DFT results

1. beta-Ga2O3, beryllium at the gallium position adjacent to a vacant gallium site: HSE (remark: Be_Ga–v_Ga(0) can rearrange into a lower defect; Be_Ga–v_Ga can rearrange into a lower defect) net spin moment (charge 0) 0 μB
2. Th2Cu [I4/mcm]: r²SCAN nearest neighbours (Cu–Cu) 2.85 Å, nearest neighbours (Th–Cu) 3.10 Å
3. ZrSe2 [R-3m]: r2SCAN+SOC (remark: The undoped crystal's own electrons and holes change the coefficient by 10 μV/K or more up to 10¹⁹ per cm³ at 600 K and up to 10¹⁹ at 900 K, and the second set's often at heavier doping and lower temperature too. Those values, of which some even have their sign reversed, hang on the gap, and on giving electrons and holes the same relaxation time. r2SCAN usually makes a gap too narrow. HSE06 gives these bands a gap of 0.71 eV) undoped Seebeck coefficient (a, 300 K) 112 μV/K, undoped Seebeck coefficient (a, 600 K) -17 μV/K, undoped Seebeck coefficient (a, 900 K) -52 μV/K, undoped Seebeck coefficient (c, 300 K) -383 μV/K, undoped Seebeck coefficient (c, 600 K) -50 μV/K, undoped Seebeck coefficient (c, 900 K) 14 μV/K
4. Sc4SbS2 [Cmcm], -1.5% biaxial strain in the (001) plane: HISS theoretical band gap 0.00 eV
5. Ca2YbSbO6 [Pc]: r²SCAN other spins edge below the valence band top 0.22 eV, other spins edge above the conduction band bottom 3.32 eV
6. Yb4Os7Ge6 [Im-3m]: HISS density of states within about 0.4 eV of the Fermi level 0.536 states/eV per atom
7. LaI2Br [Cmcm], (010) surface plane: r2SCAN+rVV10 surface ionization energy 6.54 eV
8. Ba3Mg2Sb4 [C2/m], at 600 K: r2SCAN+rVV10 median free path (heat carriers) 9.3 nm, median speed (heat carriers) 1.7 km/s, median lifetime (heat carriers) 5.7 ps